Calculated properties

When neutral V_Ga in Hf4GaN2 (space group P2_1/m, no. 11) (calculated in a cell of 28 atoms) is calculated with hybrid DFT (HSE06), the mean density of states in a window of roughly ±0.4 eV centred on E_F is 0.268 states/eV per atom.
When ordered PdAl0.875Ga0.125 (space group Fd-3m, no. 227) (distant pair) is calculated with hybrid DFT (HSE06), the mean density of states in a window of roughly ±0.4 eV centred on E_F is 0.283 states/eV per atom.
We ran DFT (LDA) on Sc4AsTeSeS (space group Imma, no. 74) (Imma-type order, 50% pairs of dissimilar atoms) and found that its mean density of states in a window of roughly ±0.4 eV centred on E_F is 0.444 states/eV per atom and its relative energy vs. P2/m ordering is 0.438 meV atom⁻¹.
We ran SG4 on MnP-type ruthenium monophosphide and found that its mean density of states in a window of roughly ±0.4 eV centred on E_F is 0.474 states/eV per atom.
We ran BLYP on YCu2O4 (space group I4_1/a, no. 88) (remark: doubtful: the run may have ended in a false, metastable or unconverged electronic or spin state) and found that its mean density of states in a window of roughly ±0.4 eV centred on E_F is 0.469 states/eV per atom and its maximum local spin moment is 0.000 μ_B.
When La2Pd4Sn3Ge (space group C222) is calculated with HSEsol, the mean density of states in a window of roughly ±0.4 eV centred on E_F is 0.443 states/eV per atom.
When a neutral H vacancy in LiNiH3 (space group Pm-3m) (40-atom cell) is calculated with DFT (LDA) (remark: doubtful), the mean density of states in a window of roughly ±0.4 eV centred on E_F is 0.166 states/eV per atom.
When Co2Ni3Al3 (space group Amm2, no. 38) is calculated with DFT (r2SCAN), the mean density of states in a window of roughly ±0.4 eV centred on E_F is 0.484 states/eV per atom, the spin polarisation near the Fermi level is -15.31 % and the maximum local spin moment is 1.659 μ_B.
When La2PtPd3Al4 (space group P-4m2, no. 115) is calculated with r2SCAN+rVV10, the mean density of states in a window of roughly ±0.4 eV centred on E_F is 0.687 states/eV per atom.
When neutral V_Ag (site 1 of 3) in Ag5Al3 (space group C2/m, no. 12) (calculated in a cell of 24 atoms) is calculated with hybrid DFT (HSE06), the mean density of states in a window of roughly ±0.4 eV centred on E_F is 0.217 states/eV per atom.
When Sr3Ta2TiO9 (space group P-3m1) (-2.4% uniaxial strain along [11-20], other dimensions held) is calculated with mBEEF, the mean density of states in a window of roughly ±0.4 eV centred on E_F is 0.223 states/eV per atom, the strain energy is 8.029 meV atom⁻¹ and the tension-positive uniaxial stress is -7.940 GPa.
We ran DFT (r2SCAN) on Mn_Ta (next to 8 Nb) in Ta4Nb5 (space group P-3m1, no. 164) (1 of 16 replaced) and found that its mean density of states in a window of roughly ±0.4 eV centred on E_F is 1.251 states/eV per atom.
When neutral Al_Rh (site 1 of 2) in Ti6Rh7Al16 (space group Fm-3m, no. 225) (calculated in a cell of 29 atoms) is calculated with TM, the mean density of states in a window of roughly ±0.4 eV centred on E_F is 0.419 states/eV per atom.
We ran rSCAN on Ge (space group I4/mmm) and found that its mean density of states in a window of roughly ±0.4 eV centred on E_F is 0.434 states/eV per atom.
When MoSn2 (space group I4/mcm, no. 140) is calculated with hybrid DFT (HSE06), the mean density of states in a window of roughly ±0.4 eV centred on E_F is 0.293 states/eV per atom, the shear modulus (VRH average) is 95.42 GPa, the VRH Young's modulus is 231.6 GPa, the C11 is 264.1 GPa, the C12 is 58.28 GPa and the C13 is 70.24 GPa.
When CoPtO4 (space group I4_1md, no. 109) (antiferromagnetic order between adjacent (001) planes) is calculated with DFT (r2SCAN) (remark: doubtful), the mean density of states in a window of roughly ±0.4 eV centred on E_F is 0.594 states/eV per atom, the maximum local spin moment is 0.002 μ_B, the energy relative to the ferromagnetically initialized state is 22.67 meV per Co atom and the spin polarisation near the Fermi level is -46.90 %.
We ran DFT (LDA) on Ta2VSnSe8 (space group P3m1, no. 156) and found that its mean density of states in a window of roughly ±0.4 eV centred on E_F is 0.548 states/eV per atom, its spin polarisation near the Fermi level is 22.17 % and its maximum local spin moment is 1.089 μ_B.
We ran r2SCAN+D3(BJ)-ATM on Ti10Si7 (space group P-31m, no. 162) and found that its mean density of states in a window of roughly ±0.4 eV centred on E_F is 0.664 states/eV per atom.
We ran SCAN on Zn_Sn in IrSn2 (space group Fm-3m, no. 225) (1 of 16 replaced) and found that its mean density of states in a window of roughly ±0.4 eV centred on E_F is 0.449 states/eV per atom.
We ran optB88-vdW on SrAgGe3 (space group Fmm2, no. 42) and found that its mean density of states in a window of roughly ±0.4 eV centred on E_F is 0.332 states/eV per atom.
When Pd2CuZn (space group Cmmm, no. 65) is calculated with AM05, the mean density of states in a window of roughly ±0.4 eV centred on E_F is 0.231 states/eV per atom.
When neutral Y_Ca (site 1 of 2) in SrCa2YSe4 (space group P2/m, no. 10) (calculated in a cell of 32 atoms) is calculated with DFT (r2SCAN), the mean density of states in a window of roughly ±0.4 eV centred on E_F is 0.275 states/eV per atom.
When Ta4W4TiRu (space group P-1, no. 2) is calculated with hybrid DFT (HSE06), the mean density of states in a window of roughly ±0.4 eV centred on E_F is 0.534 states/eV per atom and the highest zone-center phonon frequency of the computed cell is 282.7 cm-1.
We ran vdW-DF-C09 on NbAu4 (space group C2/m, no. 12) and found that its mean density of states in a window of roughly ±0.4 eV centred on E_F is 0.762 states/eV per atom.